Formula & Symmetry & Method & Result \\
\hline
WMoSe₃Te & P3m1 & PBE+D3(BJ) & unit-cell volume (12 atoms) 250.1 Å³ \\
InGe₄SbTe₆ & P-3m1 & r2SCAN+rVV10 & unit-cell volume (Z = 1) 337.3 Å³ \\
Mg₄AsSe₂I & I-4 & PET-OMat-S (machine-learned potential) & unit-cell volume 471.1 Å³; number of atoms in the cell 16 \\
SnSi₇ & Amm2 & GFN1-xTB (tight binding) & unit-cell volume (16 atoms) 367.5 Å³ \\
Y3Mg3Cu2Au & P-62m & r2SCAN & unit-cell volume (9 atoms) 196.7 Å³ \\
4H-Ge & - & LDA & unit-cell volume (8 atoms) 174.4 Å³ \\
AlBP₂ & R3m & SevenNet-l3i5 (machine-learned potential) & unit-cell volume (hexagonal axes) 186.6 Å³; number of formula units Z 3; volume per atom 15.55 Å³ \\
Ca₂ZnMoO₆ & I4/m & r2SCAN & unit-cell volume 233.5 Å³; number of formula units Z 2; volume per atom 11.68 Å³ \\
Sr₂LaHfO₆ & C2/m & HSEsol & unit-cell volume (Z = 2) 304.7 Å³ \\
Na2YAsO4 & P2/m & optB86b-vdW & unit-cell volume 104.0 Å³; number of formula units Z 1; volume per atom 13.00 Å³ \\
RbKNaTaSe4 & I-4 & AM05 & unit-cell volume (Z = 2) 554.0 Å³ \\
Ta₂Nb₃N₅ & C2/m & SevenNet-l3i5 (machine-learned potential) & unit-cell volume 220.3 Å³; number of formula units Z 2 \\